First-principles data

r2SCAN meta-GGA gives ordered Ta₀.₇₅Nb₀.₂₅Zn₂ in P3m1 a bare Drude plasma energy of 2.58 eV, a minimum unscreened plasma energy over polarizations of 2.39 eV, a ħω of the lowest plasmon of 17.16 eV, a localised surface plasmon Q factor (−ε1/ε2) for 633 nm light of 0.22, an αs (opaque sample) of 42 % and a VLT (10 nm film) of 26 %. r²SCAN+SOC gives YCo₉Zn₂ in P4/mbm a spin part of the magnetisation of 1.12 T. r²SCAN+U predicts that NiB2O4 in I-42d has a magnetisation μ0M of 0.25 T. r2SCAN meta-GGA gives FeCo3 in P63/mmc a net magnetization of 2.06 Bohr magnetons per atom. r²SCAN+rVV10 gives OF₂ in Pnma a dNN(O–F) of 1.40 Å. r²SCAN+D3(BJ) gives Nb₂O₅ in P1̄ (under 4 GPa pressure) an average electron effective mass of 0.96 m₀. In the lab, Nb2O5 (α) shows an electron mass of 4 m_e (oxygen-deficient, n-type, Seebeck effect). r²SCAN with HSE06 band edges gives S on B's site in AgHg2BS4 in Pmn21 (remark: further charges may be stable) a ZPL energy for hole capture by the 0 charge state of 0.91 eV, a Franck-Condon shift dFC for capture of a hole by a center of charge 0 of 0.42 eV, a ⟨ħω⟩ (h⁺ capture, initial q = 0) of 19 meV, a classical activation barrier to radiationless hole capture at a centre of charge 0 of 0.14 eV, a luminescence band maximum for radiative capture of a hole by the defect with charge 0 of 0.49 eV and an emission FWHM at room temperature for hole capture in charge state 0 of 0.36 eV. r²SCAN+D3(BJ) predicts that C₁₂H₁₀P₂Te₂ in P1 has a mh* (harmonic average over directions) of 0.956 m₀. r2SCAN meta-GGA gives Hf₂Ni₄ZnIn in P3̄m1 an imaginary part of the interband dielectric function at 0.5 eV of 44, an imaginary part of the interband dielectric function at 0.75 eV of 31, an imaginary part of the interband dielectric function at 1 eV of 23, an imaginary part of the interband dielectric function at 1.25 eV of 23, an imaginary part of the interband dielectric function at 1.5 eV of 19 and an imaginary part of the interband dielectric function at 2 eV of 13. r2SCAN meta-GGA predicts that MgPd₅Bi in P4/mmm has a bulk modulus of 129 GPa. r²SCAN+rVV10 predicts that Th₅As₄Te in C2/m has a ħω_p,a of 3.69 eV, a b-axis plasma energy ħω_p of 4.01 eV, a plasma frequency ωp along c of 3.92 eV and a max. eigenvalue of the ωp tensor of 4.02 eV. r2SCAN meta-GGA predicts that the (11-21) surface of BaPd3Sn2 in P6mm (ending in Pd2Sn2 over Ba and, on the other side, ending in Pd over Ba) has a mean surface excess energy per unit area of 0.71 J m-2 and a mean tensile surface stress τ (in-plane average) of 2.0 N/m. r2SCAN meta-GGA gives Sc2Ni3Al in P63/mmc an imaginary part of the interband dielectric function at 0.5 eV of 50, an imaginary part of the interband dielectric function at 0.75 eV of 45, an imaginary part of the interband dielectric function at 1 eV of 34, an imaginary part of the interband dielectric function at 1.25 eV of 38, an imaginary part of the interband dielectric function at 1.5 eV of 28 and an imaginary part of the interband dielectric function at 2 eV of 24. DFT (PBEsol) predicts that Sr₃NTe(211) surface in Pm3̄m has a work function Φ of 2.51 eV. r²SCAN+U gives CoNbO₄ in C2/m a bulk modulus of 193 GPa. r²SCAN+U predicts that NiGa₂SnO₆ in R3 has an absolute local spin moment on Ni including SOC of 1.71 μ_B. r2SCAN meta-GGA predicts that LaRhIrSi₂ in I4̄m2 has an enthalpy of formation of -1.13 eV atom⁻¹. r2SCAN meta-GGA gives Ba2TaO3N in Immm an average electron effective mass of 0.31 m₀. r2SCAN meta-GGA gives Ba₄Sm₂Cu₂O₉ in P4̄n2 a mean-field ordering temperature excluding 4f moments of 434 K, a Weiss temperature neglecting the 4f magnetic moments of -344 K, a bandwidth of spin-wave excitations of 371 meV and a maximum magnon velocity of 200 km s⁻¹. r2SCAN meta-GGA predicts that Sc₃CrAl₃Ge₂ in P6̄2m has a mean Bader charge on scandium atoms of 1.48 e, a mean Bader charge on chromium atoms of -1.36 e, a mean Bader charge on aluminum atoms of 0.57 e and a mean Bader charge on germanium atoms of -2.40 e. r²SCAN with HSE06 band edges predicts that an oxygen vacancy in Bi₃TaO₇ in P1̄ (Wyckoff position 2i (0.47, 0.38, 0.69)) has an emission FWHM at room temperature for hole capture in charge state 0 of 0.63 eV. r2SCAN meta-GGA gives WIrGa in F-43m a computed bandgap of 0.00 eV. r2SCAN meta-GGA predicts that InAlO in Pm has a crystal density of 5.40 g cm⁻³, an E_hull (compound itself excluded from the hull) of 64 meV/atom, a cohesive energy (E_coh) of 4.72 eV atom⁻¹ and a density of states at the Fermi level of 0.22 per eV per atom. HSE06+D3 gives C2H4P4 in Cc an a-axis lattice constant of 6.117 Å, a b lattice parameter of 14.58 Å, a cell length c of 8.112 Å, a crystal density of 1.419 g cm⁻³, a mean nearest-neighbour distance of 1.454 Å and a β (conventional cell) of 100.5 °. r²SCAN+rVV10 gives cubic ZrO₂ (111) on cuprite Cu₂O (111) an ideal work of separation (W_sep) of 1.30 J m-2, a smallest cross-interface atomic separation of 1.92 Å and an interfacial dipole energy of 0.0614 eV. r2SCAN meta-GGA gives Mg₆ZnFeO₈ in Cmmm a Néel temperature TN of 149 K, a magnetic ordering temperature in the mean-field approximation of 306 K, an asymptotic Curie temperature of -295 K, a bandwidth of spin-wave excitations of 42 meV, a maximum magnon velocity of 19 km s⁻¹ and a minimum spin-wave velocity of 3.0 km s⁻¹. phonons at Γ and the response to a field (r²SCAN+rVV10) predicts that AgZnAuSiTe₄ in I4̄ (temperature: 300, bands: hse06, carriers: electrons, doping: 19) has a static dielectric constant used in AMSET of 14.1 and a ħω_po of 11 meV. r²SCAN+rVV10 predicts that EuMg₂Sb₂ in P3̄m1 has a dNN(Mg–Sb) of 2.85 Å and a dNN(Eu–Sb) of 3.32 Å. HSE06 hybrid DFT predicts that nitrogen substituting for oxygen in monoclinic Ba₂TiO₄ (crystallographic site 4e, x/a = 0.28, y/b = 0.01, z/c = 0.57) (remark: further charges may be stable) has a ZPL position for electron capture by a center of charge 0 of 3.20 eV, a relaxation energy for electron capture in charge state 0 of 1.07 eV, an average vibrational quantum for electron capture by a centre of charge 0 of 61 meV, a lower limit of the Huang-Rhys parameter for electron capture at q = 0 of 17.7, a classical nonradiative multiphonon (NMP) barrier for electron capture in charge state 0 of 1.06 eV and a luminescence peak if a centre of charge 0 captures an electron radiatively of 2.13 eV. r2SCAN meta-GGA gives Fe₂AsSe₃ in P2₁/c a max. atomic moment of 0.89 μ_B, a magnetisation μ0M of 0.00 T and an energy of the lowest non-ferromagnetic order relative to the ferromagnetic state of -7 meV per magnetic atom. r2SCAN meta-GGA gives NaSiBO₄ in P6₃ (remark: signs depend on the cell's orientation) a r13 (ionic) of -0.42 pm/V, a r51 (ionic) of -0.21 pm/V, a r41 (ionic) of 0.09 pm/V and a r33 (ionic) of 0.02 pm/V. r²SCAN+U predicts that K₄Fe₂O₅(011) surface in P2₁/c (top layer O, then K) has an E − E_VBM of occupied surface states of 0.52 eV, a lowest empty surface level below the bottom of the conduction band of 1.84 eV and an average surface stress (fxx + fyy)/2 (positive in tension) of 0.5 N/m.